| compound | symmetry | method | remark | result |
|---|---|---|---|---|
| La2Rh3In5 | Cmc21 | r²SCAN | - | cell volume (Z = 4) 890.8 Å³; volume per atom 22.27 Å³ |
| Al5Ga2Sc2 | P4/mmm, no. 123 | r²SCAN | - | cell volume 312.1 Å³; number of formula units Z 2 |
| Pd15Hf4Mg | P4/mmm, no. 123 | r²SCAN | - | cell volume 313.8 Å³; number of formula units Z 1 |
| PbYGe | Pm, no. 6 | r²SCAN | - | cell volume 150.4 Å³; number of atoms in the cell 6 |
| rock-salt InAs | Fm-3m, no. 225 | PET-MAD-S 1.6 (machine-learned potential) | - | cell volume (Z = 4) 183.8 Å³ |
| 2H-AlN | - | MEAM (force field) | - | cell volume (4 atoms) 41.76 Å³ |
| MgSc5Ir4 | P4/mmm | PBEsol | - | cell volume 179.2 Å³; number of atoms in the cell 10 |
| fcc Zr | - | EAM (force field) | - | cell volume (4 atoms) 93.44 Å³ |
| fergusonite NbPrO4 | - | r²SCAN | - | cell volume (Z = 4) 329.3 Å³ |
| ScNiNaF6 | P-31c, no. 163 | r2SCAN+U | - | cell volume 235.6 Å³; number of atoms in the cell 18; volume per atom 13.09 Å³ |
| In2CuAsS2 | I-4m2, no. 119 | r²SCAN | - | cell volume 283.0 Å³; number of atoms in the cell 12 |
| SnInP | I4mm, no. 107 | PET-OMat-S (machine-learned potential) | - | cell volume 146.0 Å³; number of atoms in the cell 6 |
| Fe2Mn2EuGe2 | Pmn2_1, no. 31 | PBE+U | - | cell volume 221.2 Å³; number of atoms in the cell 14 |
| NbK3O8 | I-42m, no. 121 | MACE-MPA-0 (machine-learned potential) | - | cell volume 391.1 Å³; number of atoms in the cell 24 |
| CuAl7 | R-3m | EAM (force field) | - | cell volume (hexagonal axes) 385.5 Å³; number of atoms in the cell 24 |
| AgAuMg6 | I4/mmm, no. 139 | PBEsol | - | cell volume (16 atoms) 314.9 Å³ |
| MgLiSbO4 | Imma, no. 74 | r2SCAN+rVV10 | - | cell volume (Z = 4) 313.9 Å³; volume per atom 11.21 Å³ |
| Pb3Y5 | P6_3/mcm, no. 193 | r²SCAN | - | cell volume (16 atoms) 470.5 Å³ |
| Cr8AlIn | P-1 | HISS | not the ground state; doubtful | cell volume (10 atoms) 121.8 Å³ |
| CoTaScSi2 | C2/m, no. 12 | r²SCAN | - | cell volume 294.0 Å³; number of atoms in the cell 20; volume per atom 14.70 Å³ |
| ZnGaIrCa | R3m, no. 160 | r²SCAN | - | cell volume (hexagonal axes) 248.9 Å³; number of formula units Z 3 |
| Nb5Ag | Cmmm | PBEsol | - | cell volume (Z = 2) 207.6 Å³ |
| elpasolite Rb2KGaF6 | Fm-3m | r²SCAN | - | cell volume (Z = 4) 679.2 Å³ |
| In5KSe8 | C2/m, no. 12 | r2SCAN+rVV10 | - | cell volume (28 atoms) 756.8 Å³ |